DFT results

Task: estimate the r2SCAN+U result for orthorhombic V6NaO11 (Cmc2_1).
Answer: unit cell volume 753.8 Å³ and number of formula units Z 4

Task: estimate the WC result for orthorhombic NbTiN2 (Imma).
Answer: cell volume V (Z = 8) 321.9 Å³ and volume per atom 10.06 Å³

Task: estimate the DFT (r2SCAN) result for rhombohedral Al8NbSc3 (R3m).
Answer: unit cell volume (hexagonal axes, Z = 3) 623.2 Å³

Task: estimate the vdW-DF-cx result for tetragonal Al2GaZn2 (I4/mmm).
Answer: unit cell volume 157.7 Å³ and number of formula units Z 2